With r²SCAN, we obtain for NaGaSi2O6 in C2/c, no. 15 an electronic permittivity of 2.89, an ionic permittivity of 4.65, a refractive index of 1.70, a birefringence of 0.009, a reflectance below the gap of 0.067 and an electronic polarisability of 9.64 Å³ per formula unit.

With r²SCAN, we obtain for Y6SeO12 in R-3 an electronic permittivity of 3.99, an ionic permittivity of 11.2, a refractive index of 2.00, a birefringence of 0.015, a reflectance below the gap of 0.111 and an electronic polarisability of 29.8 Å³ per formula unit.

With r²SCAN and r²SCAN+rVV10, we obtain for Sb2S3 (antimony(III) sulfide) in R-3m, no. 166 an electronic permittivity of 15.8, an ionic permittivity of 132, a refractive index of 3.98, a birefringence of 1.257, a reflectance below the gap of 0.358 and an electronic polarisability of 24.2 Å³ per formula unit. Measurements on Sb2S3 (Pnma) find an electronic permittivity of 7.2 (in the basal plane, 320 K, infrared reflectance). Measurements on Sb2S3 (amorphous) find a refractive index of 2.943 (at 800 nm, ellipsometry). Measurements on Sb2S3 (stibnite, Pnma) find a size of the birefringence of 0.37 (single crystal, at 431 nm, difference of two measured principal indices).

Calculations on W2MoSe4S2 in P3m1, no. 156 with r²SCAN and r²SCAN+rVV10 yield an electronic permittivity of 11.2, an ionic permittivity of 0.15, a refractive index of 3.35, a birefringence of 1.450, a reflectance below the gap of 0.292 and an electronic polarisability of 33.8 Å³ per formula unit.

With HSE06, we obtain for Ba2GeS4 in Pnma, no. 62 an electronic permittivity of 4.78, a refractive index of 2.19, a birefringence of 0.097, a reflectance below the gap of 0.139 and an electronic polarisability of 25.0 Å³ per formula unit.

With r²SCAN, we obtain for Zn3P2S8 in P-4n2 an electronic permittivity of 5.21, an ionic permittivity of 3.21, a refractive index of 2.28, a birefringence of 0.039, a reflectance below the gap of 0.153 and an electronic polarisability of 38.9 Å³ per formula unit.

With HSE06, we obtain for Na2BeB2O5 in C2/c, no. 15 an electronic permittivity of 2.36, a refractive index of 1.53, a birefringence of 0.106, a reflectance below the gap of 0.045 and an electronic polarisability of 7.63 Å³ per formula unit.

With PBEsol+U, we obtain for Ba3Mn2O8 (barium hypomanganate) in R-3m, no. 166 an electronic permittivity of 4.48, a refractive index of 2.12, a birefringence of 0.007, a reflectance below the gap of 0.128, an electronic polarisability of 25.3 Å³ per formula unit and a highest polar longitudinal frequency of 876 cm-1.

With r²SCAN, we obtain for Zn2GeSe4 in I-4, no. 82 an electronic permittivity of 7.18, an ionic permittivity of 3.02, a refractive index of 2.68, a birefringence of 0.016, a reflectance below the gap of 0.208 and an electronic polarisability of 26.9 Å³ per formula unit.

With r²SCAN+U and HSE06, we obtain for NaDyNiWO6 in P2_1, no. 4 an electronic permittivity of 4.29, an ionic permittivity of 11.2, a refractive index of 2.07, a birefringence of 0.060, a reflectance below the gap of 0.122 and an electronic polarisability of 14.1 Å³ per formula unit.

With HSE06, we obtain for beta-ferrous sulphate an electronic permittivity of 2.80, a refractive index of 1.67, a birefringence of 0.011, a reflectance below the gap of 0.064 and an electronic polarisability of 6.41 Å³ per formula unit.

With HSE06, we obtain for MgMnTi(PO4)3 in Cc, no. 9 an electronic permittivity of 3.20, a refractive index of 1.79, a birefringence of 0.039, a reflectance below the gap of 0.080 and an electronic polarisability of 21.8 Å³ per formula unit.

With HSE06, we obtain for MnGa2F6 in C2/c, no. 15 an electronic permittivity of 2.32, a refractive index of 1.52, a birefringence of 0.055, a reflectance below the gap of 0.043 and an electronic polarisability of 9.83 Å³ per formula unit.

Calculations on CrVF5 in C2/c, no. 15 with HSE06 yield an electronic permittivity of 2.44, a refractive index of 1.56, a birefringence of 0.084, a reflectance below the gap of 0.048 and an electronic polarisability of 7.08 Å³ per formula unit.

Calculations on K3VS4 in Pnma with r²SCAN and r²SCAN+rVV10 yield an electronic permittivity of 3.99, an ionic permittivity of 3.98, a refractive index of 2.00, a birefringence of 0.054, a reflectance below the gap of 0.111 and an electronic polarisability of 25.7 Å³ per formula unit.

Calculations on Ca3Fe3SbSi2O14 in P321, no. 150 with r²SCAN+U and HSE06 (remark: has imaginary modes) yield an electronic permittivity of 3.38, a refractive index of 1.84, a birefringence of 0.044, a reflectance below the gap of 0.087, an electronic polarisability of 30.6 Å³ per formula unit and a highest polar longitudinal frequency of 1018 cm-1.